Computed values

r²SCAN gives V14PdIr [Pm-3m] a heat of formation of -0.19 eV/atom.

r²SCAN predicts that Rh3IrZn [C2/m] has a distance between the nearest rhodium and iridium atoms of 2.66 Å and a distance between the nearest rhodium and zinc atoms of 2.67 Å.

r²SCAN predicts that Ta2Al3 [Fdd2] has a reflectance dip wavelength of 480 nm and a minimum reflectance of the dip of 45 %.

r2SCAN+rVV10 predicts that PtCOCl2 [P42/m] has a m_e* (∥ ab) of 9.7 m0 and a m_e*[001] of 5.8 m0.

r²SCAN predicts that CuPdScO4 [Imma] has a shear modulus of 50.7 GPa, a Young's modulus of elasticity of 138 GPa, a transverse contraction ratio of 0.36, a crystal density of 5.76 g/cc, a bulk modulus −V(∂P/∂V) of 161 GPa and a universal anisotropy index A^U of 0.29.

r²SCAN predicts that BaNiIrCu [R3m] has a per-atom electron population of the occupied Ba(5p) states of 6.0, a DOS-weighted average of E − E_F over occupied Ba 5p states of -13.60 eV, a per-atom electron population of the occupied Ni(3d) states of 8.9, a DOS-weighted average of E − E_F over occupied Ni 3d states of -1.77 eV, a per-atom electron population of the occupied Ir(5d) states of 8.4 and a DOS-weighted average of E − E_F over occupied Ir 5d states of -2.42 eV.

PBEsol predicts that ordered MnAl2.5Ga0.5 [Pbam] (remark: not the ground state) has a lowest ω_opt(Γ) (< 0 if imaginary) of 73.18 cm^-1.

r2SCAN+U predicts that RbTl2UI6 [R3] has a hull distance of 32 meV per atom and a crystal density of 4.90 g/cc.

r2SCAN+rVV10 with HSE06 band edges predicts that interstitial H in Nb3TeI7 [P3m1] (in equilibrium with the phases into which the crystal would decompose) has an E_form (E_F at midgap) of 1.32 eV.

r²SCAN gives LaPdGa2Al [I-4m2] a per-atom electron population of the occupied Ga(4s) states of 1.0, a DOS-weighted average of E − E_F over occupied Ga 4s states of -6.83 eV, a per-atom electron population of the occupied Ga(4p) states of 2.3, a DOS-weighted average of E − E_F over occupied Ga 4p states of -2.66 eV, a per-atom electron population of the occupied Al(3p) states of 2.1 and a DOS-weighted average of E − E_F over occupied Al 3p states of -3.40 eV.

r2SCAN with HSE06 band edges gives a V_{U} center in UO3 [Pm-3m] (remark: The perfect crystal gains by a distortion that a defect or a carrier set off in another calculation, so it is probably unstable at 0 K, and these numbers are for the undistorted form) a charge-state transition level (2-/6-) referenced to the VBM of 1.92 eV and a charge-state transition level (2-/6-) under the CBM of 1.33 eV.

r²SCAN predicts that ordered Ta0.7Nb0.3 [P21/m] has a Ta 5d contribution to N(E_F) in states per eV per Ta atom of 1.04 and a Nb 4d contribution to N(E_F) in states per eV per Nb atom of 1.08.

r²SCAN predicts that Nb12WAl3 [Pmmm] has a DOS at E_F of 0.95 per eV per atom.

r2SCAN+rVV10 gives Im-3m V(100) on Pm-3m BaNbO3(100) an ideal work of separation of 4.50 J/m2, a shortest interatomic distance across the interface of 1.96 Å and a Φ(V) − Φ(BaNbO3) of 1.61 eV.

r2SCAN+rVV10 predicts that C12H10CuIN6 [P-1] has a CBM effective mass of 3.60 m0.

r²SCAN predicts that Sc3IrPd2 [Cmmm] has a resistivity–mean free path product along the worst axis of 11.3 ×10⁻¹⁶ Ω m².